{"compound": "IrZn6", "space_group": "#225", "method": "r2SCAN", "nearest-neighbour Ir–Zn distance [angstrom]": 2.64}
{"compound": "RhPdZnIn", "space_group": "Pmmm", "method": "r2SCAN", "nearest-neighbour Pd–Zn distance [angstrom]": 2.71, "nearest-neighbour Rh–In distance [angstrom]": 2.71}
{"compound": "Mo3Se4", "space_group": "R-3", "method": "r2SCAN", "nearest-neighbour Mo–Se distance [angstrom]": 2.54}
{"compound": "Na2RaFeV2O8", "space_group": "#12", "method": "r2SCAN+U", "nearest-neighbour V–O distance [angstrom]": 1.69, "nearest-neighbour Fe–O distance [angstrom]": 2.08, "nearest-neighbour Na–O distance [angstrom]": 2.36, "nearest-neighbour Ra–O distance [angstrom]": 2.82}
{"compound": "Rb3Pb2I2Br5", "space_group": "#139", "method": "r2SCAN+rVV10", "nearest-neighbour Pb–Br distance [angstrom]": 2.93, "nearest-neighbour Pb–I distance [angstrom]": 3.13, "nearest-neighbour Rb–I distance [angstrom]": 3.61, "nearest-neighbour Rb–Br distance [angstrom]": 3.75}
{"compound": "C11H18N4O5SZn", "space_group": "P-1", "method": "r2SCAN+rVV10", "nearest-neighbour H–O distance [angstrom]": 0.98, "nearest-neighbour N–H distance [angstrom]": 1.03, "nearest-neighbour H–C distance [angstrom]": 1.09, "nearest-neighbour N–C distance [angstrom]": 1.34, "C–C nearest-neighbor distance [angstrom]": 1.40, "nearest-neighbour O–S distance [angstrom]": 1.45}
{"compound": "Sr6Pd2N", "space_group": "#14", "method": "r2SCAN", "nearest-neighbour Sr–N distance [angstrom]": 2.57, "nearest-neighbour Sr–Pd distance [angstrom]": 3.07}
{"compound": "K2Ac2PaTe6", "space_group": "#12", "method": "r2SCAN+rVV10", "nearest-neighbour Pa–Te distance [angstrom]": 3.11, "nearest-neighbour Ac–Te distance [angstrom]": 3.32, "nearest-neighbour K–Te distance [angstrom]": 3.51}
{"compound": "Ho9CSb5O4", "space_group": "#85", "method": "r2SCAN", "nearest-neighbour Ho–O distance [angstrom]": 2.19, "nearest-neighbour Ho–C distance [angstrom]": 2.25, "nearest-neighbour Ho–Sb distance [angstrom]": 3.07}
{"compound": "SrZn2Ga2", "space_group": "#139", "method": "r2SCAN", "Ga–Ga nearest-neighbor distance [angstrom]": 2.55, "nearest-neighbour Zn–Ga distance [angstrom]": 2.58, "nearest-neighbour Sr–Ga distance [angstrom]": 3.32}
{"compound": "CaFe3F9", "space_group": "#11", "method": "r2SCAN+U", "nearest-neighbour Fe–F distance [angstrom]": 1.90, "nearest-neighbour Ca–F distance [angstrom]": 2.29}
{"compound": "AgTa(PO4)2", "space_group": "#12", "method": "r2SCAN", "nearest-neighbour P–O distance [angstrom]": 1.48, "nearest-neighbour Ta–O distance [angstrom]": 1.94, "nearest-neighbour Ag–O distance [angstrom]": 2.12}